First-principles data

## NaTaN2 (R-3m, no. 166)
DFT (LDA) results
unit cell volume (hexagonal axes, Z = 3): 137.1 Å³

## Zr2Sn3S5Se5 (Cm)
rVV10 results
cell volume V (Z = 2): 760.0 Å³
volume per atom: 25.33 Å³

## NiSn2 (P-3m1)
DFT-r2SCAN results
unit cell volume (3 atoms): 60.81 Å³

## K2NaInI4 (P2/m)
mBEEF results
unit-cell volume (8 atoms): 342.8 Å³

## Nb12CuSn3 (Pmmm, no. 47)
DFT-r2SCAN results
volume of the conventional unit cell (Z = 1): 290.4 Å³
volume per atom: 18.15 Å³

## Lu-123 (LuBa2Cu3O7)
MACE-MPA-0 (machine-learned potential) results
volume of the unit cell (Z = 1): 175.6 Å³
volume per atom: 13.51 Å³

## HfTaC2 (R-3m, no. 166)
SevenNet-0 (machine-learned potential) results
cell volume V (hexagonal axes, 12 atoms): 142.0 Å³
volume per atom: 11.84 Å³

## LaCuS2 (R-3m, no. 166)
DFT-PBEsol results
unit cell volume (hexagonal axes, 12 atoms): 344.4 Å³

## Al2CoRu (P4/mmm, no. 123)
PET-MAD-S 1.6 (machine-learned potential) results
unit cell volume: 49.62 Å³
number of atoms in the cell: 4

## BiTeSe4 (P-1)
rVV10 results
unit cell volume: 172.7 Å³
number of atoms in the cell: 6
volume per atom: 28.79 Å³

## SnGeSi4O12 (C2, no. 5)
DFT-PBE results
volume of the conventional unit cell (Z = 2): 498.9 Å³

## NbTe2 (R3m)
r2SCAN+rVV10 results
volume of the conventional unit cell (hexagonal axes, Z = 3): 244.5 Å³

## Zn2C (Fm-3m, no. 225)
DFT-PBEsol results
volume of the conventional unit cell: 135.6 Å³
number of atoms in the cell: 12

## InAl2N3 (P3m1, no. 156)
MACE-MPA-0+D3(BJ) (machine-learned potential) results
volume of the unit cell: 71.92 Å³
number of atoms in the cell: 6

## Ti3Ru3AlBi (I-4m2)
DFT-r2SCAN results
unit-cell volume (Z = 4): 580.2 Å³
volume per atom: 18.13 Å³

## PdCu2In (P4/mmm)
PET-OMAD-S (machine-learned potential) results
cell volume: 57.20 Å³
number of atoms in the cell: 4

## LaPd4Al (Cmmm, no. 65)
PET-OMat-S (machine-learned potential) results
volume of the conventional unit cell: 222.4 Å³
number of formula units Z: 2

## NaCl-type BaO
PET-OMAD-S (machine-learned potential) results
unit-cell volume (8 atoms): 167.3 Å³

## BiSc3N4 (C2/m, no. 12)
PET-OMAD-S (machine-learned potential) results
unit cell volume: 199.5 Å³
number of formula units Z: 2

## Sr(N3)2 (Fddd, no. 70)
DFT-r2SCAN results
conventional cell volume: 835.0 Å³
number of formula units Z: 8

## Ca4PtAu (C2/c, no. 15)
DFT-r2SCAN results
volume of the unit cell: 696.1 Å³
number of atoms in the cell: 24

## RuNiGe2 (P2_1, no. 4)
MACE-MPA-0 (machine-learned potential) results
unit cell volume: 109.4 Å³
number of formula units Z: 2
volume per atom: 13.68 Å³

## NbCu (P6_3/mmc, no. 194)
PET-MAD-S 1.6 (machine-learned potential) results
remark: doubtful: it relaxed to a cell whose proportions differ from the given one's by over 8%
conventional cell volume (Z = 2): 65.77 Å³
volume per atom: 16.44 Å³

## Zr2TiI6 (P2_1/m, no. 11)
r2SCAN+rVV10 results
cell volume V: 584.6 Å³
number of atoms in the cell: 18
volume per atom: 32.48 Å³

## Ta2PtCu (P4/mmm, no. 123)
SevenNet-l3i5 (machine-learned potential) results
volume of the conventional unit cell (4 atoms): 64.58 Å³

## YBi2 (Cmcm)
DFT-PBEsol results
unit cell volume: 341.6 Å³
number of atoms in the cell: 12
volume per atom: 28.47 Å³

## NaBiHf2O6 (Fm-3m)
DFT-r2SCAN results
unit cell volume: 540.0 Å³
number of atoms in the cell: 40

## HgBe4SSe4 (R3m, no. 160)
DFT-r2SCAN results
unit cell volume (hexagonal axes, 30 atoms): 562.1 Å³

## Ge2SeTe (Cm, no. 8)
PET-MAD-S 1.6 (machine-learned potential) results
cell volume: 206.8 Å³
number of atoms in the cell: 8

## Sc2CuBe3 (R-3m, no. 166)
DFT-r2SCAN results
unit cell volume (hexagonal axes, Z = 3): 239.0 Å³

## CsKNb2O6 (R3m)
DFT-PBEsol results
unit cell volume (hexagonal axes): 413.1 Å³
number of formula units Z: 3
volume per atom: 13.77 Å³

## TiW (Fd-3m, no. 227)
DFT-r2SCAN results
cell volume V: 257.9 Å³
number of formula units Z: 8
volume per atom: 16.12 Å³